InAl2Fe9 (P-3m1) by PBEsol (remark: another spin order may be lower) => magnetic moment 20.68 μB/formula unit
CrAgP2O7 (P2_1/c) by r²SCAN+U => magnetic moment 0.00 μB/formula unit
Au5PtRhFe (Pmm2) by rev-vdW-DF2 (remark: another spin order may be lower) => magnetic moment 4.19 μB/formula unit
CoLuSi3 (Cmmm) by r2SCAN => magnetic moment 0.00 μB/formula unit
InAu2Lu2 (P4/mbm) by r2SCAN => magnetic moment 0.00 μB/formula unit
Sc5Te4Se4 (C2/m) by r²SCAN+rVV10 => magnetic moment 0.00 μB/formula unit
GdAsTe (Pnma) by r2SCAN => magnetic moment 0.00 μB/formula unit
Al2SbAsO8 (P2) by r²SCAN+rVV10 => magnetic moment 0.00 μB/formula unit
Mn3Si (Fm-3m) by r2SCAN => magnetic moment 7.07 μB/formula unit
NiCu3Cs4As4 (P1) by HISS (remark: another spin order may be lower) => magnetic moment 1.00 μB/formula unit
Bi2NiSm (I4/mmm) by r2SCAN (remark: 4f moments left out) => magnetic moment 0.00 μB/formula unit
YB12H12 (C2/c) by r2SCAN => magnetic moment 0.00 μB/formula unit